CaBaGe in No. 62, positive charge carriers (holes) by r2SCAN + spin-orbit coupling (remark: The undoped crystal's own electrons and holes change the coefficient by 10 μV/K or more up to 10¹⁹ per cm³ at 600 K and up to 10²⁰ at 900 K, and the second set's often at heavier doping and lower temperature too. Those values, of which some even have their sign reversed, hang on the gap, and on giving electrons and holes the same relaxation time. r2SCAN usually makes a gap too narrow. HSE06 gives these bands a gap of 0.68 eV) → Seebeck coefficient S at T = 900 K and doping concentration 1e+18 cm⁻³ -170 uV/K, Seebeck coefficient S at T = 900 K and doping concentration 1e+20 cm⁻³ 308 uV/K, Seebeck coefficient S at T = 900 K and doping concentration 1e+21 cm⁻³ 153 uV/K
AuCdCsS2 in No. 67, positive charge carriers (holes) by HSE06 + spin-orbit coupling → Seebeck coefficient S at T = 900 K and doping concentration 1e+18 cm⁻³ 710 uV/K, Seebeck coefficient S at T = 900 K and doping concentration 1e+19 cm⁻³ 512 uV/K, Seebeck coefficient S at T = 900 K and doping concentration 1e+20 cm⁻³ 318 uV/K, Seebeck coefficient S at T = 900 K and doping concentration 1e+21 cm⁻³ 143 uV/K
Mo2CuBiO8 in No. 1, positive charge carriers (holes) by HSE06 + spin-orbit coupling → Seebeck coefficient S at T = 900 K and doping concentration 1e+18 cm⁻³ 773 uV/K, Seebeck coefficient S at T = 900 K and doping concentration 1e+19 cm⁻³ 582 uV/K, Seebeck coefficient S at T = 900 K and doping concentration 1e+20 cm⁻³ 384 uV/K, Seebeck coefficient S at T = 900 K and doping concentration 1e+21 cm⁻³ 182 uV/K
Rb2Si4O9 in P63/m, holes by r2SCAN + spin-orbit coupling → Seebeck coefficient S at T = 900 K and doping concentration 1e+18 cm⁻³ 805 uV/K, Seebeck coefficient S at T = 900 K and doping concentration 1e+19 cm⁻³ 606 uV/K, Seebeck coefficient S at T = 900 K and doping concentration 1e+20 cm⁻³ 408 uV/K, Seebeck coefficient S at T = 900 K and doping concentration 1e+21 cm⁻³ 210 uV/K
AgSO3F in P21, electrons by r2SCAN + spin-orbit coupling → Seebeck coefficient S at T = 900 K and doping concentration 1e+18 cm⁻³ -556 uV/K, Seebeck coefficient S at T = 900 K and doping concentration 1e+19 cm⁻³ -360 uV/K, Seebeck coefficient S at T = 900 K and doping concentration 1e+20 cm⁻³ -174 uV/K
Sb2TeSe2 in R-3m, holes by HSE06 + spin-orbit coupling → Seebeck coefficient S at T = 900 K and doping concentration 1e+19 cm⁻³ 392 uV/K, Seebeck coefficient S at T = 900 K and doping concentration 1e+20 cm⁻³ 287 uV/K, Seebeck coefficient S at T = 900 K and doping concentration 1e+21 cm⁻³ 117 uV/K
Ca2Ga2SiO8H2 in No. 121, positive charge carriers (holes) by r2SCAN + spin-orbit coupling (remark: The holes are so heavy that they may hop rather than move in bands, which the calculation assumes) → Seebeck coefficient S at T = 900 K and doping concentration 1e+18 cm⁻³ 854 uV/K, Seebeck coefficient S at T = 900 K and doping concentration 1e+19 cm⁻³ 655 uV/K, Seebeck coefficient S at T = 900 K and doping concentration 1e+20 cm⁻³ 457 uV/K, Seebeck coefficient S at T = 900 K and doping concentration 1e+21 cm⁻³ 257 uV/K
AcBr3 in P63/m, electrons by HSE06 + spin-orbit coupling → Seebeck coefficient S at T = 900 K and doping concentration 1e+18 cm⁻³ -599 uV/K, Seebeck coefficient S at T = 900 K and doping concentration 1e+19 cm⁻³ -402 uV/K, Seebeck coefficient S at T = 900 K and doping concentration 1e+20 cm⁻³ -212 uV/K, Seebeck coefficient S at T = 900 K and doping concentration 1e+21 cm⁻³ -82 uV/K